At the DFT-r2SCAN level, orthorhombic Ba2La2Se5 [Cmce] shows a cell volume per atom of 30.7 Å3/atom.
At the DFT-r2SCAN level, the 121Sb Mössbauer spectrum of orthorhombic Sr2Sb2O5 [Pnma] shows a mean isomer shift δ with respect to InSb of -1.02 mm/s.
According to r2SCAN+rVV10 with HSE06 band edges, C incorporated on the O sublattice (C_O) in hexagonal Ta6O13(TeO3)2 [P63/m] (12i position, fractional coordinates 0.06, 0.63, 0.56) (remark: further charges may be stable) has a no-phonon line energy for hole trapping by the defect in charge state -2 of 2.29 eV, a reorganization energy for hole capture by the q = -2 defect of 0.79 eV, a mean phonon energy ħω for hole capture at q = -2 of 63 meV, a lower-bound Huang-Rhys factor for capture of a hole by the defect with charge -2 of 12.5 and a luminescence band maximum for radiative capture of a hole by the defect with charge -2 of 1.50 eV.
According to r2SCAN+rVV10, triclinic CH6Br3MnP [P1] has an energy above the ground-state hull of 0.0 meV/atom, an atomization energy per atom of 3.26 eV atom⁻¹ and a mass per unit volume of 2.94 g/cm3.
At the r2SCAN+U+rVV10 level, triclinic MnHCl3 [P-1] shows a spacing between the uppermost valence band and the next one of like spin of 0.08 eV.
At the r2SCAN with HSE06 band edges level, interstitial H (H_i) in triclinic CuZn3InS5 [P1] shows a transition level (-1/+1) above Ev of 1.56 eV and a transition level (-1/+1) below Ec of 0.62 eV.
At the DFT-HSE06 level, trigonal In2Al2PAs3 [P3m1] (biaxially strained by +2.4% in the (10-10) plane) shows a lowest optical phonon frequency at Γ (imaginary shown as negative) of 44.81 1/cm.
According to r2SCAN+SOC, tetragonal Mn15Co4Ga [P4/mmm] has a spin magnetization of 1.02 T.
According to r2SCAN+U, monoclinic vanadium oxydifluoride [Cc] has a ΔHf of -2.85 eV atom⁻¹.
At the DFT-r2SCAN level, tetragonal Ca2Ru5Ga9 [I4/mmm] shows a cell volume per atom of 15.8 Å3/atom.
According to r2SCAN+rVV10, orthorhombic TlAuPuTe3 [Cmcm] has an average electron effective mass of 11.00 m₀.
According to DFT-HSE06, tetragonal Cu3AsO4 [I-42m] has a calculated E_gap of 0.41 eV.